## Ba3TeO4Br2 (Amm2)
r²SCAN+rVV10 shifted to the HSE06 gap results
E_onset (direct absorption, α = 1/μm): 4.95 eV
computed E_onset − E_g: 0.48 eV
E_onset (direct absorption, α = 10/μm): 5.20 eV
α_direct at λ = 589 nm: 0.00 per μm
ideal solar cell efficiency for a 0.5 μm thick absorber with direct absorption only: 0.0 %

## AuInCl4 (I-4)
r²SCAN+rVV10 shifted to the HSE06 gap results
E_onset (direct absorption, α = 1/μm): 3.05 eV
computed E_onset − E_g: 0.08 eV
E_onset (direct absorption, α = 10/μm): 4.29 eV
α_direct at λ = 589 nm: 0.00 per μm
ideal solar cell efficiency for a 0.5 μm thick absorber with direct absorption only: 3.9 %

## K2Pd(CO3)2 (C2/m)
r²SCAN shifted to the HSE06 gap results
E_onset (direct absorption, α = 1/μm): 3.62 eV
computed E_onset − E_g: 0.88 eV
E_onset (direct absorption, α = 10/μm): 5.13 eV
α_direct at λ = 589 nm: 0.00 per μm
ideal solar cell efficiency for a 0.5 μm thick absorber with direct absorption only: 1.5 %

## CaHI2 (C2/m)
r²SCAN+rVV10 shifted to the HSE06 gap results
E_onset (direct absorption, α = 1/μm): 5.46 eV
computed E_onset − E_g: 0.47 eV
E_onset (direct absorption, α = 10/μm): 5.61 eV
α_direct at λ = 589 nm: 0.00 per μm
ideal solar cell efficiency for a 0.5 μm thick absorber with direct absorption only: 0.0 %

## YF3 (P63/m)
r²SCAN shifted to the HSE06 gap results
E_onset (direct absorption, α = 1/μm): 10.77 eV
computed E_onset − E_g: 0.34 eV
E_onset (direct absorption, α = 10/μm): 10.92 eV
α_direct at λ = 589 nm: 0.00 per μm
ideal solar cell efficiency for a 0.5 μm thick absorber with direct absorption only: 0.0 %

## EuPdSbO6 (P-31c)
r²SCAN shifted to the HSE06 gap results
E_onset (direct absorption, α = 1/μm): 2.86 eV
computed E_onset − E_g: 0.02 eV
E_onset (direct absorption, α = 10/μm): 2.92 eV
α_direct at λ = 589 nm: 0.00 per μm
ideal solar cell efficiency for a 0.5 μm thick absorber with direct absorption only: 6.2 %

## MgAlIO6 (P-31c)
r²SCAN shifted to the HSE06 gap results
E_onset (direct absorption, α = 1/μm): 4.97 eV
computed E_onset − E_g: 0.25 eV
E_onset (direct absorption, α = 10/μm): 5.46 eV
α_direct at λ = 589 nm: 0.00 per μm
ideal solar cell efficiency for a 0.5 μm thick absorber with direct absorption only: 0.0 %

## CaHf15O31 (P1)
r²SCAN shifted to the HSE06 gap results
E_onset (direct absorption, α = 1/μm): 5.28 eV
computed E_onset − E_g: 0.17 eV
E_onset (direct absorption, α = 10/μm): 6.47 eV
α_direct at λ = 589 nm: 0.00 per μm
ideal solar cell efficiency for a 0.5 μm thick absorber with direct absorption only: 0.0 %

## FeSO4 (Pnma)
r²SCAN+U shifted to the HSE06 gap results
E_onset (direct absorption, α = 1/μm): 5.49 eV
computed E_onset − E_g: 1.24 eV
E_onset (direct absorption, α = 10/μm): 6.05 eV
α_direct at λ = 589 nm: 0.00 per μm
ideal solar cell efficiency for a 0.5 μm thick absorber with direct absorption only: 0.0 %

## LiV3O8 (P21/m)
r²SCAN shifted to the HSE06 gap results
E_onset (direct absorption, α = 1/μm): 3.33 eV
computed E_onset − E_g: 0.36 eV
E_onset (direct absorption, α = 10/μm): 3.35 eV
α_direct at λ = 589 nm: 0.00 per μm
ideal solar cell efficiency for a 0.5 μm thick absorber with direct absorption only: 1.8 %

## La2Zr2O7 (C2/m)
r²SCAN shifted to the HSE06 gap results
E_onset (direct absorption, α = 1/μm): 6.23 eV
computed E_onset − E_g: 0.60 eV
E_onset (direct absorption, α = 10/μm): 6.57 eV
α_direct at λ = 589 nm: 0.00 per μm
ideal solar cell efficiency for a 0.5 μm thick absorber with direct absorption only: 0.0 %

## LaFeO3 (P4mm)
r²SCAN+U shifted to the HSE06 gap results
E_onset (direct absorption, α = 1/μm): 3.83 eV
computed E_onset − E_g: 0.12 eV
E_onset (direct absorption, α = 10/μm): 3.89 eV
α_direct at λ = 589 nm: 0.00 per μm
ideal solar cell efficiency for a 0.5 μm thick absorber with direct absorption only: 0.2 %

## NbO(AsO4) (Pna21)
r²SCAN shifted to the HSE06 gap results
E_onset (direct absorption, α = 1/μm): 4.44 eV
computed E_onset − E_g: 0.04 eV
E_onset (direct absorption, α = 10/μm): 4.88 eV
α_direct at λ = 589 nm: 0.00 per μm
ideal solar cell efficiency for a 0.5 μm thick absorber with direct absorption only: 0.0 %

## Tl2GeCl2F4 (C2/m)
r²SCAN+rVV10 shifted to the HSE06 gap results
E_onset (direct absorption, α = 1/μm): 5.18 eV
computed E_onset − E_g: 0.56 eV
E_onset (direct absorption, α = 10/μm): 5.47 eV
α_direct at λ = 589 nm: 0.00 per μm
ideal solar cell efficiency for a 0.5 μm thick absorber with direct absorption only: 0.0 %

## Fr3PaF8 (I4/mmm)
r²SCAN shifted to the HSE06 gap with spin–orbit coupling results
E_onset (direct absorption, α = 1/μm): 6.43 eV
computed E_onset − E_g: 0.02 eV
E_onset (direct absorption, α = 10/μm): 6.61 eV
α_direct at λ = 589 nm: 0.00 per μm
ideal solar cell efficiency for a 0.5 μm thick absorber with direct absorption only: 0.0 %

## CaAc2CoO6 (P21/c)
r²SCAN+U shifted to the HSE06 gap results
E_onset (direct absorption, α = 1/μm): 3.24 eV
computed E_onset − E_g: 0.10 eV
E_onset (direct absorption, α = 10/μm): 3.64 eV
α_direct at λ = 589 nm: 0.00 per μm
ideal solar cell efficiency for a 0.5 μm thick absorber with direct absorption only: 2.6 %

## t-CPPD (Ca2P2O7·2H2O)
r²SCAN shifted to the HSE06 gap results
E_onset (direct absorption, α = 1/μm): 7.84 eV
computed E_onset − E_g: 0.78 eV
E_onset (direct absorption, α = 10/μm): 8.75 eV
α_direct at λ = 589 nm: 0.00 per μm
ideal solar cell efficiency for a 0.5 μm thick absorber with direct absorption only: 0.0 %

## BaNb2Xe5F22 (Fmmm)
r²SCAN shifted to the HSE06 gap results
E_onset (direct absorption, α = 1/μm): 5.57 eV
computed E_onset − E_g: 0.86 eV
E_onset (direct absorption, α = 10/μm): 6.57 eV
α_direct at λ = 589 nm: 0.00 per μm
ideal solar cell efficiency for a 0.5 μm thick absorber with direct absorption only: 0.0 %

## SmMoO4Cl (C2/m)
r²SCAN shifted to the HSE06 gap results
remark: 4f levels left out
E_onset (direct absorption, α = 1/μm): 4.53 eV
computed E_onset − E_g: 0.62 eV
E_onset (direct absorption, α = 10/μm): 5.14 eV
α_direct at λ = 589 nm: 0.00 per μm
ideal solar cell efficiency for a 0.5 μm thick absorber with direct absorption only: 0.0 %

## α-BiAsO4
r²SCAN shifted to the HSE06 gap results
E_onset (direct absorption, α = 1/μm): 4.95 eV
computed E_onset − E_g: 0.13 eV
E_onset (direct absorption, α = 10/μm): 5.23 eV
α_direct at λ = 589 nm: 0.00 per μm
ideal solar cell efficiency for a 0.5 μm thick absorber with direct absorption only: 0.0 %

## ThVO4F (C2/m)
r²SCAN shifted to the HSE06 gap results
E_onset (direct absorption, α = 1/μm): 4.90 eV
computed E_onset − E_g: 0.26 eV
E_onset (direct absorption, α = 10/μm): 5.20 eV
α_direct at λ = 589 nm: 0.00 per μm
ideal solar cell efficiency for a 0.5 μm thick absorber with direct absorption only: 0.0 %

## Lu(OH)3 (R-3)
r²SCAN shifted to the HSE06 gap results
E_onset (direct absorption, α = 1/μm): 6.70 eV
computed E_onset − E_g: 0.05 eV
E_onset (direct absorption, α = 10/μm): 8.42 eV
α_direct at λ = 589 nm: 0.00 per μm
ideal solar cell efficiency for a 0.5 μm thick absorber with direct absorption only: 0.0 %

## KPbPuCl6 (P42nm)
r²SCAN+rVV10 shifted to the HSE06 gap results
E_onset (direct absorption, α = 1/μm): 3.81 eV
computed E_onset − E_g: 0.29 eV
E_onset (direct absorption, α = 10/μm): 5.70 eV
α_direct at λ = 589 nm: 0.00 per μm
ideal solar cell efficiency for a 0.5 μm thick absorber with direct absorption only: 0.2 %

## TlTmCdCl6 (P-31c)
r²SCAN+rVV10 shifted to the HSE06 gap results
remark: 4f levels left out
E_onset (direct absorption, α = 1/μm): 4.99 eV
computed E_onset − E_g: 0.27 eV
E_onset (direct absorption, α = 10/μm): 5.82 eV
α_direct at λ = 589 nm: 0.00 per μm
ideal solar cell efficiency for a 0.5 μm thick absorber with direct absorption only: 0.0 %